TiNbSi4 (titanium niobium silicide) (space group No. 139) by MACE-MPA-0 (machine-learned potential) -> volume of the unit cell 197.9 Å³, number of atoms in the cell 12
Mg-Pt-Zn compound Mg2PtZn (space group No. 123) by HSE06 hybrid DFT -> volume of the unit cell (Z = 1) 65.44 Å³, volume per atom 16.36 Å³
diamond cubic Si (space group No. 227) by r2SCAN meta-GGA -> volume of the unit cell (8 atoms) 161.0 Å³
Zn2In2O5 (zinc indium oxide) (space group No. 160) by HSE06 hybrid DFT -> volume of the unit cell (hexagonal axes) 348.6 Å³, number of atoms in the cell 27
Cs7CaTe5F23 (space group No. 2) by r²SCAN+rVV10 -> volume of the unit cell 754.2 Å³, number of formula units Z 1, volume per atom 20.95 Å³
Bi2Pd3O8 (bismuth palladium oxide) (space group No. 12) by r2SCAN meta-GGA -> volume of the unit cell 358.8 Å³, number of formula units Z 2, volume per atom 13.80 Å³
SbNO (space group Cc) by MS2 -> volume of the unit cell (12 atoms) 238.6 Å³
ErSi2 (space group P6/mmm) by vdW-DF3-opt2 -> volume of the unit cell 55.20 Å³, number of atoms in the cell 3
beta-Ge3N4 (space group P63/m) by PET-OMATPES (a learned potential that was trained on r²SCAN), at its own relaxed structure and not DFT's -> volume of the unit cell 173.3 Å³, number of atoms in the cell 14, volume per atom 12.38 Å³
ScTiFe2C (scandium titanium iron carbide) (space group No. 123) by OFR2 -> volume of the unit cell (5 atoms) 61.13 Å³
InAlPAs (space group No. 25) by r2SCAN meta-GGA -> volume of the unit cell 96.59 Å³, number of formula units Z 1
Sc5YO9 (space group P31m) by r2SCAN meta-GGA -> volume of the unit cell (15 atoms) 171.3 Å³
Y4Sb2Te3 (space group No. 215) by DFT (PBE) -> volume of the unit cell 367.6 Å³, number of atoms in the cell 9
Ni2TiIn (space group Fm-3m) by r²SCAN+D3 -> volume of the unit cell (Z = 4) 219.5 Å³, volume per atom 13.72 Å³
RbTbSe2 (rubidium terbium selenide) (space group No. 166) by r2SCAN meta-GGA -> volume of the unit cell (hexagonal axes, 12 atoms) 370.3 Å³
NaAuTe (sodium gold telluride) (space group No. 216) by r2SCAN meta-GGA -> volume of the unit cell (Z = 4) 297.8 Å³
Y-Cu-Al compound YCuAl2 (space group No. 166) by r2SCAN meta-GGA -> volume of the unit cell (hexagonal axes) 644.8 Å³, number of formula units Z 9
Tl2NaIrF6 (thallium sodium iridium fluoride) (space group No. 225) by DFT (PBEsol) -> volume of the unit cell (40 atoms) 614.8 Å³
Sr-W compound SrW3 (space group No. 223) by r2SCAN meta-GGA -> volume of the unit cell 151.1 Å³, number of atoms in the cell 8
SnSi5Ge6 (space group No. 115) by PET-OMAD-S (machine-learned potential) -> volume of the unit cell (12 atoms) 267.6 Å³
Y5Al3N8 (yttrium aluminum nitride) (space group No. 12) by r2SCAN meta-GGA -> volume of the unit cell (Z = 2) 409.8 Å³
ordered AuGa1.75Al0.25 (space group No. 38) by PET-OMat-S (machine-learned potential) -> volume of the unit cell (24 atoms) 471.1 Å³
Li2NbTaO6 (lithium niobium tantalum oxide) (space group No. 146) by DFT (PBE) -> volume of the unit cell (hexagonal axes, 30 atoms) 345.0 Å³
CoGaSn2Sb3 (cobalt gallium tin antimonide) (space group No. 1) by r²SCAN+rVV10 -> volume of the unit cell (Z = 10) 1866 Å³
Sr-Er-Au-Ga compound SrErAu2Ga2 (space group No. 164) by DFT (PBEsol) -> volume of the unit cell 133.1 Å³, number of atoms in the cell 6
Ti2ZrC3 (titanium zirconium carbide) (space group No. 71) by HISS -> volume of the unit cell (12 atoms) 131.2 Å³
rock-salt AgF by PBE+D3 -> volume of the unit cell 126.2 Å³, number of formula units Z 4
WGeSi (space group No. 107) by PET-OMAD-S (machine-learned potential) -> volume of the unit cell 84.83 Å³, number of atoms in the cell 6
Na4Li2CaPdSc2O8 (space group No. 2) by r²SCAN+rVV10 -> volume of the unit cell (18 atoms) 220.5 Å³
K2CaBeF6 (potassium calcium beryllium fluoride) (space group No. 225) by r2SCAN meta-GGA -> volume of the unit cell 512.8 Å³, number of formula units Z 4
NaSnN (sodium tin nitride) (space group No. 160) by r²SCAN+rVV10 -> volume of the unit cell (hexagonal axes) 155.7 Å³, number of formula units Z 3, volume per atom 17.30 Å³
In2AlN2Sb (space group No. 156) by PET-OMat-S (machine-learned potential) -> volume of the unit cell 113.2 Å³, number of atoms in the cell 6, volume per atom 18.87 Å³